According to r²SCAN+rVV10 with HSE06 band edges, the O_i defect in vanadium pentoxide (No. 12) (remark: further charges may be stable) has a no. of unpaired e⁻ (charge +4) of 0.00, a no. of unpaired e⁻ (charge +2) of 2, a no. of unpaired e⁻ (charge 0) of 0.00 and a no. of unpaired e⁻ (charge -2) of 0.00.

At the r²SCAN with HSE06 band edges level, the Mg_Al defect in Al2CaF2O8Sr5 (No. 42) (remark: further charges may be stable) shows a no. of unpaired e⁻ (charge 0) of 1 and a no. of unpaired e⁻ (charge -1) of 0.00.

At the r²SCAN with HSE06 band edges level, the Ta_Li defect in Li5O5Ta (No. 12) (on the 4i (0.29, 0, 0.15) site) (remark: further charges may be stable) shows a no. of unpaired e⁻ (charge +4) of 0.00, a no. of unpaired e⁻ (charge +3) of 1, a no. of unpaired e⁻ (charge +2) of 0.00, a no. of unpaired e⁻ (charge 0) of 2 and a no. of unpaired e⁻ (charge -1) of 3.

According to r²SCAN with HSE06 band edges, the Mg_Sn defect in Ag2MgS4Sn (No. 111) (remark: further charges may be stable) has a no. of unpaired e⁻ (charge 0) of 2, a no. of unpaired e⁻ (charge -1) of 1 and a no. of unpaired e⁻ (charge -2) of 0.00.

According to r²SCAN with HSE06 band edges, the Ru_i defect in tetragonal zirconia (remark: further charges may be stable) has a no. of unpaired e⁻ (charge +4) of 0.00, a no. of unpaired e⁻ (charge +3) of 1, a no. of unpaired e⁻ (charge +2) of 0.00 and a no. of unpaired e⁻ (charge 0) of 0.00.